Compound; Symmetry; System; Method; Remark; Result; measured
rhombohedral Nb4SiSe8; R3m, #160; -; r²SCAN; -; "field gradient Vzz (Si) 0.96 ×10²¹ V/m²; field gradient's asymmetry (Si) 0.00"; -
monoclinic CsPuVSe4; P2_1/m, #11; -; r²SCAN+rVV10; -; "mean Bader charge (Cs) 0.81 e; mean Bader charge (Pu) 1.70 e; mean Bader charge (V) 1.37 e; mean Bader charge (Se) -0.97 e"; -
rhombohedral MgVI4; R-3m, #166; -; PET-OMat-S+D3(BJ) (machine-learned potential); -; "shear modulus (Hill average) 10.85 GPa; Young's modulus (Hill average) 27.56 GPa; elastic constant C11 58.95 GPa; elastic constant C12 13.43 GPa; elastic constant C13 6.17 GPa; elastic constant C33 26.42 GPa"; -
trigonal KBiVCl6; P-31c, #163; -; HSE06; -; sizes of the largest moments within atomic spheres (V) 2.51 μB; -
tetragonal Mg3Pd4Si; I4/mmm, #139; -; r²SCAN; -; bulk modulus 119 GPa; -
monoclinic YScTl2S4; P2/m, #10; -; PBEsol; -; lowest optical phonon at the zone centre (negative if imaginary) 32.93 cm⁻¹; -
triclinic ordered Zn0.5Cd0.5AlCl4; P1, #1; -; HSE06+D3(BJ); -; lowest optical phonon at the zone centre (negative if imaginary) 35.72 cm⁻¹; -
K2Au2SeS5; C2; -; LDA; doubtful: it includes the strain energy of another functional's geometry; formation energy -0.44 eV per atom; -
tetragonal Y4MgIn3; I4/mmm, #139; -; r²SCAN; -; "absorption of a small sphere in water (400 to 700 nm) 15 μm²/μm³; absorption of a small sphere in water (700 to 1350 nm) 3.6 μm²/μm³"; -
triclinic ScTi(BO3)2(121) surface; P-1, #2; -; r²SCAN; -; surface ionization energy 4.27 eV; -
orthorhombic Ti4Mo3Zn; Pmmm, #47; -; r²SCAN; -; bulk modulus 160 GPa; -
La8Co2Ru; C2/m; -; r²SCAN; -; resistivity times mean free path along worst axis 40.2 ×10⁻¹⁶ Ω m²; -
monoclinic gadolinium pyrosilicate (Gd2Si2O7); C2/m, #12; -; r²SCAN; -; "mean on site force constant (Gd) 238 N/m; mean on site force constant (Si) 711 N/m; mean on site force constant (O) 291 N/m"; -
cubic yttrium platinum antimonide (YPtSb); F-43m, #216; for T = 600 K; r²SCAN; -; "frequency below which heat is carried (50%) 43 cm-1; frequency below which heat is carried (90%) 126 cm-1"; -
FeO; I4/mmm; -; r²SCAN+U; -; "shear modulus 57 GPa; Young's modulus 152 GPa"; FeO (wüstite, Fm-3m): shear modulus 47 GPa (298 K, polycrystalline average)
tetragonal Fe4Pt5; I4/mmm, #139; -; r²SCAN; -; mean interband ε2 from 800 to 2500 nm 37; -
rhombohedral ordered Cs0.5Li0.5TlCl4; R32, #155; -; r²SCAN+rVV10; -; "electron density of states mass 0.74 m_e; effective density of conduction states at 300 K 1.6e+19 per cm³; distance to the next conduction band 0.27 eV; hole mass 2.8 m_e; hole density of states mass 4.0 m_e; effective density of valence states at 300 K 2e+20 per cm³"; -
Bi3GaS6; Cmc21; (110) surface, ending in S over Bi, S and S; r²SCAN+rVV10; -; "filled surface states above valence top 0.26 eV; tensile surface stress averaged over directions 0.3 N/m"; -
cubic indium nitride; -; P incorporated on the N sublattice (P_N), on 1 of 16 sublattice sites; vdW-DF2; -; calculated gap between filled and empty levels 0.000 eV; -
C3H9Cl3GaSb; Pnma; -; r²SCAN+rVV10; -; "energy above hull 50 meV/atom; cohesive energy 3.61 eV/atom; density 2.39 g/cm³; formation energy with spin-orbit coupling -0.441 eV/atom"; -
orthorhombic silver sulfide (Ag2S); Cmcm, #63; -; r²SCAN; -; "mean on site force constant (Ag) 60 N/m; mean on site force constant (S) 112 N/m"; -
monoclinic TlCmW2O8; C2/c, #15; -; r²SCAN; -; "electrons per atom (filled shells, Tl 6s) 1.9; band centre from the valence band top (filled shells, Tl 6s) -2.41 eV; electrons per atom (filled shells, Tl 6p) 0.4; band centre from the valence band top (filled shells, Tl 6p) -3.24 eV; electrons per atom (filled shells, Cm 6d) 1.1; band centre from the valence band top (filled shells, Cm 6d) -3.36 eV"; -
tetragonal CuMg6CoO8; P4/mmm, #123; -; r²SCAN+U; -; "electrons per atom (filled shells, Cu 3d) 9.3; band centre from the Fermi level (filled shells, Cu 3d) -2.74 eV; electrons per atom (filled shells, Co 3d) 7.2; band centre from the Fermi level (filled shells, Co 3d) -4.01 eV; electrons per atom (filled shells, O 2p) 5.4; band centre from the Fermi level (filled shells, O 2p) -4.34 eV"; -
PbTh2O2; P-3m1; -; r²SCAN; -; "density 10.58 g/cm³; energy above competing phases 174 meV/atom; cohesive energy 6.61 eV/atom; states at Fermi level 0.45 per eV per atom"; -
orthorhombic YRu2RhB2; Cmmm, #65; -; r²SCAN; -; states at the Fermi level 0.52 per eV per atom; -
cubic Au3PS4; P-43m, #215; -; MS2; -; volume 21.3 Å³ per atom; -
orthorhombic BaAu2GeTe4(011) surface; I222, #23; Ba-terminated, with Te beneath and, on the other side, Te-terminated, with Au beneath; r²SCAN+rVV10; -; "mean surface energy 0.52 J/m²; mean tensile surface stress averaged over directions 0.2 N/m"; -
rhombohedral Pr3Rh7Pd2; R-3m, #166; -; r²SCAN, for the best-conducting or the mean polarisation; -; energy of the lowest plasmon for the best-conducting or the mean polarisation 9.93 eV; -
orthorhombic YAgTe2; Amm2, #38; -; r²SCAN+rVV10; -; "mean Bader basin volume (Ag) 21.5 Å³; mean Bader basin volume (Y) 16.6 Å³; mean Bader basin volume (Te) 36.9 Å³"; -
rhombohedral lead carbonate (PbCO3); R3m, #160; -; HSE06 with spin-orbit coupling; -; "share of the conduction edge's spins on one axis in HSE06 100 %; spin splitting at the conduction edge in HSE06 34 meV; band gap with spin-orbit coupling in HSE06 4.48 eV; spin splitting at the valence edge in HSE06 10 meV; linear coefficient of the conduction edge's spin splitting in HSE06 0.50 eV Å; overall share of the conduction edge's spins on one axis in HSE06 50 %"; PbCO3 (Pnma): band gap 4.4 eV
WMoSeS3; Pnma; -; r²SCAN; -; bulk modulus 40 GPa; -
hexagonal Al7C3N3; P6_3mc, #186; for T = 600 K; r²SCAN; -; "lattice thermal conductivity 17 W/(m K); isotopically pure lattice thermal conductivity 17 W/(m K); lattice thermal conductivity in 100 nm grains 13 W/(m K); lattice thermal diffusivity 5.2 mm²/s; isochoric heat capacity 3.29 MJ/(m³ K); heat capacity weighted anharmonic linewidth percent of frequency 1.5"; -